- AgCu2 (#139): MACE-MPA-0 (machine-learned potential) cell volume V (6 atoms) 84.54 Å³
- LaFeSi (#129): GGA-PBEsol conventional cell volume 115.0 Å³, number of atoms in the cell 6, volume per atom 19.16 Å³
- ZrFeS2 (Pmma): SevenNet-l3i5 (machine-learned potential) (remark: not the ground state) unit cell volume 136.0 Å³, number of formula units Z 2
- AuSnSb (#215): GGA-PBEsol unit cell volume 303.4 Å³, number of formula units Z 4
- melilite-type Sr2ZnSi2O7: r²SCAN volume of the conventional unit cell (24 atoms) 331.0 Å³, volume per atom 13.79 Å³
- GeSeS (#24): r²SCAN volume of the unit cell (12 atoms) 315.4 Å³
- Ba2NaAuO4 (#123): CAM-B3LYP cell volume V 135.2 Å³, number of formula units Z 1
- La2Ir3CuIn4 (P-4m2): r²SCAN conventional cell volume 219.6 Å³, number of atoms in the cell 10, volume per atom 21.96 Å³
- Pt6FeIr (#164): r²SCAN unit cell volume 239.7 Å³, number of atoms in the cell 16
- Cu2CdSnSe2S2 (#5): r²SCAN volume of the unit cell 364.6 Å³, number of formula units Z 2
- CSi3 (#156): PET-OMat-S (machine-learned potential) unit-cell volume (4 atoms) 59.02 Å³, volume per atom 14.75 Å³
- ReO2 (#140): GGA-PBE unit cell volume (12 atoms) 120.4 Å³, volume per atom 10.03 Å³